Calculated properties

* Sn3TiSSe7 [Pm, monoclinic], -1.6% biaxial strain in the (001) plane: r2SCAN+D3(BJ) reflectivity at 589 nm 29.30 %, refractive index at 589 nm 3.111, extinction coefficient k at 589 nm 0.837, refractive index at 193 nm 2.020, extinction coefficient k at 193 nm 2.328
* Pd2LaCd [R-3m, rhombohedral]: r2SCAN reflectivity at 589 nm 51.74 %, refractive index at 589 nm 2.028, extinction coefficient k at 589 nm 2.764, refractive index at 193 nm 1.121, extinction coefficient k at 193 nm 1.955
* Pt2Zr3Si4 [C2/m, monoclinic], +1.5% biaxial strain in the (010) plane: TASK reflectivity at 589 nm 53.23 %, refractive index at 589 nm 3.454, extinction coefficient k at 589 nm 3.115, refractive index at 193 nm 2.012, extinction coefficient k at 193 nm 2.118
* CoCuYP2 [I-4m2, tetragonal]: PBEsol reflectivity at 589 nm 48.69 %, refractive index at 589 nm 2.695, extinction coefficient k at 589 nm 2.712, refractive index at 193 nm 2.202, extinction coefficient k at 193 nm 2.195
* SnPtNi6 [P4/mmm]: r2SCAN reflectivity at 589 nm 67.67 %, extinction coefficient k at 589 nm 4.158, refractive index at 193 nm 1.443, extinction coefficient k at 193 nm 1.950
* Au5Mn2 [C2/m, monoclinic], no spin: PBEsol reflectivity at 589 nm 66.03 %, extinction coefficient k at 589 nm 4.313, extinction coefficient k at 193 nm 1.731